DFT results

Cd1 Cl1 S2 Sb1 [No. 62], point defect V_S, site 4c at 0.24 0.25 0.33, in the growth that favours it most / r²SCAN with HSE06 band edges / formation energy with Fermi level in mid gap 1.12 eV
CaMg2N2 [P-3m1], S on N's site, in the growth that favours it most / r²SCAN with HSE06 band edges (remark: further charges may be stable) / formation energy with Fermi level in mid gap 1.57 eV
P1 S1 Y1 [No. 62], point defect Hᵢ, in the growth that favours it most / r²SCAN with HSE06 band edges / formation energy with Fermi level in mid gap 1.12 eV
CsTaB2O6 [Pmn21], interstitial Cs, in the growth that favours it most / r²SCAN with HSE06 band edges (remark: further charges may be stable) / formation energy with Fermi level in mid gap 0.31 eV
Ag2CdSnS4 [Pc], S vacancy, site 2a at 0.37 0.15 1.0, in the growth that favours it most / r²SCAN+rVV10 with HSE06 band edges (remark: further charges may be stable) / formation energy with Fermi level in mid gap 1.32 eV
Na2 Pt1 Se2 [No. 36], point defect Hᵢ, in the growth that favours it most / r²SCAN with HSE06 band edges / formation energy with Fermi level in mid gap 1.70 eV
tetragonal Al₂S₃, point defect N_S, site 16h at 0 0.01 0.75, in the growth that favours it most / r²SCAN with HSE06 band edges (remark: further charges may be stable) / formation energy with Fermi level in mid gap 1.27 eV
O12 Te1 Y6 [No. 148], point defect Yᵢ, in the growth that favours it most / r²SCAN with HSE06 band edges (remark: further charges may be stable) / formation energy with Fermi level in mid gap 4.80 eV
Ca2 Sb1 [No. 139], point defect V_Sb, in the growth that favours it most / r²SCAN+rVV10 with HSE06 band edges (remark: further charges may be stable) / formation energy with Fermi level in mid gap 0.78 eV
Ag1 Cd1 In1 Se3 [No. 8], point defect Sn_In, in the growth that favours it most / r²SCAN+rVV10 with HSE06 band edges / formation energy with Fermi level in mid gap 0.30 eV
mullite-type Bi₂Al₄O₉, point defect Sn_Bi, in the growth that favours it most / r²SCAN with HSE06 band edges / formation energy with Fermi level in mid gap 1.55 eV
Cd2 H2 O6 S1 [No. 15], point defect V_Cd, in the growth that favours it most / r²SCAN with HSE06 band edges / formation energy with Fermi level in mid gap 3.05 eV
B10 O21 Pb6 [No. 2], point defect Bi_Pb, site 2i at 0.24 0.26 0.06, in the growth that favours it most / r²SCAN with HSE06 band edges (remark: further charges may be stable) / formation energy with Fermi level in mid gap 0.27 eV
KTaP2O6(P2O7) [P212121], Ba on K's site, in the growth that favours it most / r²SCAN with HSE06 band edges (remark: further charges may be stable) / formation energy with Fermi level in mid gap -1.34 eV
Be1 S4 Zn3 [No. 121], point defect S_Zn, site 4d at 0 0.5 0.25, in the growth that favours it most / r²SCAN with HSE06 band edges / formation energy with Fermi level in mid gap 2.49 eV
bixbyite In2O3 [Ia-3], Ca on In's site, site 24d at 0.28 0 0.25, in the growth that favours it most / r²SCAN with HSE06 band edges (remark: further charges may be stable) / formation energy with Fermi level in mid gap 1.64 eV
Mo3 O12 Y2 [No. 32], point defect V_O, site 4c at 0.01 0.37 0.43, in the growth that favours it most / r²SCAN with HSE06 band edges (remark: further charges may be stable) / formation energy with Fermi level in mid gap 0.94 eV
Al1 Ga1 P2 [No. 115], point defect Pᵢ, in the growth that favours it most / r²SCAN with HSE06 band edges (remark: further charges may be stable) / formation energy with Fermi level in mid gap 3.55 eV
O6 Sr3 W1 [No. 148], point defect C_O, site 18f at 0.03 0.18 0.41, in the growth that favours it most / r²SCAN with HSE06 band edges (remark: further charges may be stable) / formation energy with Fermi level in mid gap 3.13 eV
C₁₆H₁₃ClO₂S [No. 2], point defect F_O, site 2i at 0.31 0.68 0.3, in equilibrium with the phases into which the crystal would decompose / r²SCAN+rVV10 with HSE06 band edges / formation energy with Fermi level in mid gap 0.56 eV
P1 Sb1 Sr2 Zn1 [No. 11], point defect C_P, in the growth that favours it most / r²SCAN+rVV10 with HSE06 band edges / formation energy with Fermi level in mid gap 2.47 eV
Ge5 Si11 [No. 1], point defect P_Ge, site 1a at 0.0 0.87 0.37, in the growth that favours it most / r²SCAN with HSE06 band edges (remark: further charges may be stable) / formation energy with Fermi level in mid gap 0.44 eV
In1 O3 Y1 [No. 185], point defect Sn_In, in the growth that favours it most / r²SCAN with HSE06 band edges (remark: further charges may be stable) / formation energy with Fermi level in mid gap -0.79 eV
Cd1 S1 [No. 186], point defect Li_Cd, site 2b at 1/3 2/3 0.83, in the growth that favours it most / r²SCAN+rVV10 with HSE06 band edges / formation energy with Fermi level in mid gap 0.43 eV
Ho3 S6 Tb1 [No. 11], point defect Tm_Tb, in the growth that favours it most / r²SCAN with HSE06 band edges / formation energy with Fermi level in mid gap 0.28 eV
chalcopyrite CuBSe₂, point defect F_Se, in the growth that favours it most / r²SCAN with HSE06 band edges / formation energy with Fermi level in mid gap 2.13 eV
B1 S3 Tl3 [No. 11], point defect N_S, site 2e at 0.33 0.25 0.57, in the growth that favours it most / r²SCAN with HSE06 band edges / formation energy with Fermi level in mid gap 3.22 eV
Mg3 S4 Zn1 [No. 215], point defect V_S, in the growth that favours it most / r²SCAN with HSE06 band edges / formation energy with Fermi level in mid gap 2.34 eV
La2SiO5 [P21/c], interstitial H, in the growth that favours it most / r²SCAN with HSE06 band edges (remark: further charges may be stable) / formation energy with Fermi level in mid gap 1.17 eV
Al2 Mg1 O6 Ti1 [No. 146], point defect Be_Al, site 3a at 0 0 0.21, in the growth that favours it most / r²SCAN with HSE06 band edges / formation energy with Fermi level in mid gap 1.02 eV
Er1 H2 K3 O10 Si3 [No. 62], point defect K_Er, in the growth that favours it most / r²SCAN with HSE06 band edges (remark: further charges may be stable) / formation energy with Fermi level in mid gap 1.88 eV
Ag2 Mg1 S4 Sn1 [No. 111], point defect V_S, in the growth that favours it most / r²SCAN with HSE06 band edges / formation energy with Fermi level in mid gap 1.68 eV